- NbMg4S5 in I4/m: hybrid DFT (HSE06) unit cell volume 342.2 Å³, number of atoms in the cell 20, volume per atom 17.11 Å³
- Sn2Si2CGe3 in Amm2: DFT-PBEsol cell volume 346.6 Å³, number of formula units Z 2